Formula  Symmetry  Functional  Result
Ca₂S₃Sc  P-3m1  DFT-r2SCAN  magnetic moment 0.00 μB/formula unit
NbTi₂V  Fm-3m  DFT-r2SCAN  magnetic moment 1.6 μB/formula unit
IrO₄Rb₄  C2/m  DFT-r2SCAN  total magnetic moment per formula unit 0.00 μB
AgIrO₆Pb₂  R3  DFT-r2SCAN  total magnetic moment 0.00 μB/formula unit